First-principles data

Calculations on tetragonal FeSb2O6 (space group #136) with r2SCAN meta-GGA yield a net magnetic moment of 4.16 μB per formula unit.